LaPt$_{3}$Ge (P4mm, no. 99) / r2SCAN meta-GGA / cell volume V (Z = 1): 96.79 Å³
Co$_{2}$SSe (P3m1, no. 156) / DFT-LDA / cell volume V (12 atoms): 187.5 Å³